1. Ca2Cu(PO4)2 (P-1): r2SCAN+U nearest-neighbour P–O distance 1.53 Å, nearest-neighbour Cu–O distance 1.94 Å, nearest-neighbour Ca–O distance 2.34 Å
2. Rb4Bi3SbSe8 (R-3m): r2SCAN+rVV10 nearest-neighbour Sb–Se distance 2.92 Å, nearest-neighbour Bi–Se distance 2.96 Å, nearest-neighbour Rb–Se distance 3.39 Å
3. YBO2Se (Cmc2_1): r²SCAN nearest-neighbour B–O distance 1.32 Å, nearest-neighbour Y–O distance 2.29 Å, nearest-neighbour Y–Se distance 2.82 Å
4. Mg3Pt3Zn2 (Immm): r²SCAN nearest-neighbour Pt–Zn distance 2.65 Å, nearest-neighbour Mg–Pt distance 2.73 Å
5. CuGe2SiP4 (I-42m): r²SCAN nearest-neighbour Cu–P distance 2.26 Å, nearest-neighbour Si–P distance 2.26 Å, nearest-neighbour Ge–P distance 2.38 Å
6. Ta2InC (P6_3/mmc): r²SCAN nearest-neighbour Ta–C distance 2.18 Å, nearest-neighbour Ta–In distance 3.02 Å
7. HgMnI2 (R-3m): r2SCAN+U+rVV10 nearest-neighbour Mn–I distance 2.90 Å, nearest-neighbour Hg–I distance 3.90 Å
8. YAgInSn (Pmmm): r²SCAN nearest-neighbour Ag–In distance 3.14 Å, nearest-neighbour Y–Sn distance 3.14 Å
9. Zn4GaAl5 (C2/m): r²SCAN shortest Zn–Zn bond length 2.64 Å, shortest Al–Al bond length 2.67 Å, nearest-neighbour Zn–Ga distance 2.70 Å
10. BeCr2S4 (Fd-3m): r²SCAN nearest-neighbour Be–S distance 2.14 Å, nearest-neighbour Cr–S distance 2.40 Å
11. Pm2NpN4 (Pbam): r²SCAN nearest-neighbour Np–N distance 2.01 Å, nearest-neighbour Pm–N distance 2.43 Å
12. Hf2AgZn16 (R3m): r²SCAN shortest Zn–Zn bond length 2.45 Å, nearest-neighbour Ag–Zn distance 2.65 Å, nearest-neighbour Hf–Zn distance 2.92 Å